First-principles data

| Crystal | Symmetry | Functional | Result |
|---|---|---|---|
| LaBiAl<sub>2</sub>O<sub>6</sub> | I-42m, tetragonal | revTPSS | conventional cell volume (Z = 2) 216.9 Å³; volume per atom 10.85 Å³ |
| ordered GaAlTe<sub>2.5</sub>Se<sub>0.5</sub> | Cm, monoclinic | HSE06+D3(BJ) | unit cell volume (20 atoms) 528.2 Å³ |
| VS<sub>2</sub> | P4<sub>2</sub>/mnm, tetragonal | r2SCAN+D3(BJ) | unit cell volume 102.4 Å³; number of formula units Z 2 |
| Sr2ZrTiO6 | P4/mbm | PW91 | cell volume (20 atoms) 263.2 Å³; volume per atom 13.16 Å³ |
| La6Sb2BiAs3 | C2 | PET-OMat-S (machine-learned potential) | unit-cell volume (Z = 2) 783.3 Å³ |
| CoNiGe<sub>2</sub>Si<sub>2</sub> | R3m, rhombohedral | PET-OMat-S (machine-learned potential) | unit cell volume (hexagonal axes) 254.7 Å³; number of atoms in the cell 18 |
| FeNiB | Ima2, orthorhombic | r2SCAN | unit cell volume (12 atoms) 106.7 Å³ |
| ScCsTl2F6 | I4/m | PBEsol | unit-cell volume 395.5 Å³; number of formula units Z 2; volume per atom 19.77 Å³ |
| Zr<sub>2</sub>Pd<sub>3</sub>CuIn<sub>2</sub> | R3m, rhombohedral | r2SCAN | volume of the unit cell (hexagonal axes, Z = 3) 419.5 Å³ |
| GaI<sub>3</sub> | I-42m, tetragonal | r2SCAN+D4 | unit cell volume 1419 Å³; number of formula units Z 8 |
| UTaO<sub>5</sub> | Pbcm, orthorhombic | r2SCAN+U | unit cell volume 394.2 Å³; number of formula units Z 4 |
| BaGa3Au2 | P-3m1 | r2SCAN | unit cell volume (6 atoms) 134.5 Å³; volume per atom 22.41 Å³ |
| Cd<sub>6</sub>SnO<sub>8</sub> | Fm-3m, cubic | AM05 | unit cell volume 829.7 Å³; number of atoms in the cell 60 |
| YSi2 | Cmcm | r2SCAN | cell volume 242.5 Å³; number of atoms in the cell 12 |
| InTaO4 | Cmcm | PBEsol | cell volume 354.8 Å³; number of formula units Z 4 |
| α-Sn | - | SevenNet-0 (machine-learned potential) | unit cell volume 293.1 Å³; number of atoms in the cell 8 |